ordered Zr$_{0.75}$Ti$_{0.25}$S$_{2}$ [R$\bar{3}$m] (at 300 K) was studied in r2SCAN+rVV10, where its median v$_{g}$ of heat-carrying phonons along the direction of lowest κ equals 2.1 km s⁻¹ and its median relaxation time of heat-carrying phonons along the lowest-κ direction equals 30 ps.
Within r2SCAN+rVV10, GdKTe$_{4}$ [P4/nbm] (at 300 K) is found to have a median v$_{g}$ (heat carriers, highest-κ direction) of 1.5 km s⁻¹ and a τ$_{median}$ of heat carriers along the axis of largest κ of 9.7 ps.
Within DFT (r2SCAN), AgSbTeO$_{6}$ [P$\bar{3}$1c] (at 600 K) is found to have a median v$_{g}$ (heat carriers, highest-κ direction) of 2.0 km s⁻¹ and a τ$_{median}$ of heat carriers along the axis of largest κ of 1.2 ps.
SnGaBa$_{2}$P [P2$_{1}$/m] (at 300 K) was studied in r2SCAN+rVV10, where its median v$_{g}$ (heat carriers, highest-κ direction) equals 1.3 km s⁻¹ and its τ$_{median}$ of heat carriers along the axis of largest κ equals 14 ps.
InScS$_{3}$ [Cmc2$_{1}$] (at 600 K) was studied in r2SCAN+rVV10, where its median v$_{g}$ of heat-carrying phonons along the direction of lowest κ equals 1.7 km s⁻¹ and its median relaxation time of heat-carrying phonons along the lowest-κ direction equals 33 ps.
Within r2SCAN+rVV10, GaSe$_{2}$ [P$\bar{1}$] (at 300 K) is found to have a median v$_{g}$ of heat-carrying phonons along the direction of lowest κ of 0.87 km s⁻¹ and a median relaxation time of heat-carrying phonons along the lowest-κ direction of 24 ps.
AlNaP$_{2}$S$_{6}$ [Fdd2] (at 300 K) was studied in DFT (r2SCAN), where its median v$_{g}$ (heat carriers, highest-κ direction) equals 2.2 km s⁻¹ and its τ$_{median}$ of heat carriers along the axis of largest κ equals 9.6 ps.
AlGaSrS$_{4}$ [P4/nbm] (at 600 K) was studied in DFT (r2SCAN), where its median v$_{g}$ (heat carriers, highest-κ direction) equals 3.1 km s⁻¹ and its τ$_{median}$ of heat carriers along the axis of largest κ equals 2.1 ps.